Calculated properties

When a fluorine-for-sulfur substitution (F_S) in I-Cu2WS4 is calculated with r²SCAN+rVV10 with HSE06 band edges, the ε(0/+1) − Ev is 1.30 eV, the donor ionization energy (0/+1) is 1.03 eV, the acceptor ionization energy (-1/0) is 2.17 eV and the Ec − ε(-1/0) is 0.16 eV. When the sulfur vacancy (V_S) in BiGaIr2S6 in P2_1/m, no. 11 (2e site (0.05, 0.25, 0.8)) is calculated with HSE (remark: further charges may be stable), the ε(0/+1) − Ev is 0.09 eV, the donor ionization energy (0/+1) is 1.55 eV, the ε(-2/0) − Ev is 0.89 eV and the Ec − ε(-2/0) is 0.75 eV.